First-principles data

Ti$_{3}$GaC$_{4}$ (Pm$\bar{3}$m); GGA-PBEsol; volume of the conventional unit cell (Z = 1) 80.40 Å³
K$_{4}$Cu$_{3}$(HAsO$_{4}$)$_{2}$(AsO$_{4}$)$_{2}$ (P2$_{1}$/c); r²SCAN; volume of the conventional unit cell 806.2 Å³; number of formula units Z 2
Heusler ScPd2Sn (Fm-3m); r²SCAN; volume of the conventional unit cell (Z = 4) 279.6 Å³; volume per atom 17.48 Å³
Cu$_{2}$ZnGeSe$_{2}$S$_{2}$ (Pmn2$_{1}$); r²SCAN; volume of the conventional unit cell (Z = 2) 321.4 Å³
Au2CdTb (Fm-3m); r²SCAN; volume of the conventional unit cell (16 atoms) 332.8 Å³; volume per atom 20.80 Å³
GaB$_{5}$As$_{6}$ (Pmm2); MACE-MPA-0 (machine-learned potential); volume of the conventional unit cell 180.7 Å³; number of atoms in the cell 12
Sr$_{2}$Ni$_{3}$Pd$_{3}$Sn (P1); PET-OMat-S (machine-learned potential); volume of the conventional unit cell (9 atoms) 170.8 Å³
CaIn2S4 (I422); HSE; volume of the conventional unit cell 345.7 Å³; number of atoms in the cell 14; volume per atom 24.69 Å³
SrAlSn (P$\bar{6}$m2); r²SCAN; volume of the conventional unit cell (Z = 1) 87.88 Å³
B4N3P (P-6m2); PBE+D3(BJ); volume of the conventional unit cell (Z = 1) 84.97 Å³
CaIrN (P2$_{1}$3); GGA-PBE; volume of the conventional unit cell (Z = 4) 181.9 Å³
Hg$_{2}$MgZn$_{3}$Se$_{6}$ (Cc); PET-MAD-S 1.6 (machine-learned potential); volume of the conventional unit cell 1221 Å³; number of formula units Z 4; volume per atom 25.44 Å³